Simulation summary

compound, symmetry, functional, result
ZrHf2O6, Immm, DFT (PBEsol), unit cell volume 191.6 Å³; number of formula units Z 2
marcasite iron ditelluride, Pnnm, DFT (r2SCAN), unit cell volume 127.1 Å³; number of atoms in the cell 6
K2NiF4-type rubidium tetrafluorozincate, -, DFT (PBEsol), unit cell volume (Z = 2) 232.6 Å³
SnInAg, Amm2, DFT (PBEsol), unit cell volume 134.6 Å³; number of formula units Z 2; volume per atom 22.43 Å³